Calculated properties

1. NaBiSn2S4 (Fmm2): DFT-r2SCAN N(E_F) including spin-orbit coupling 0.06 per eV per atom
2. Cu2CdGeSe4 (103) [I-42m]/Ba3P2O8 (01-15) [R-3m] stack: r²SCAN+rVV10 with HSE06 band edges E_v(film) - E_v(substrate) 3.35 eV, E_c(film) - E_c(substrate) -2.88 eV
3. HfTa5C5 (C2/m): DFT-r2SCAN interband contribution to ε_2 at 0.5 eV 55, interband contribution to ε_2 at 0.75 eV 38, interband contribution to ε_2 at 1 eV 30, interband contribution to ε_2 at 1.25 eV 24, interband contribution to ε_2 at 1.5 eV 22, interband contribution to ε_2 at 2 eV 18
4. HfZrO4 (Cmmm): DFT-HSE06 calculated energy band gap 5.30 eV